AlGa2In3N6 (space group P3m1, no. 156) was studied in GFN1-xTB (tight binding), where its cell volume (12 atoms) equals 179.7 Å³ and its volume per atom equals 14.97 Å³.
Within DFT (PBE), PbI2 (space group Cmmm, no. 65) is found to have a cell volume (18 atoms) of 869.2 Å³ and a volume per atom of 48.29 Å³.
Within DFT (PBEsol), GaAlCu2S4 (space group C2, no. 5) (remark: doubtful: it relaxed to a cell whose proportions differ from the given one's by over 8%) is found to have a unit-cell volume of 294.2 Å³ and a number of formula units Z of 2.
Within r2SCAN meta-GGA, CuAgF3 (space group P6_3/mmc, no. 194) is found to have a unit cell volume (Z = 2) of 139.3 Å³.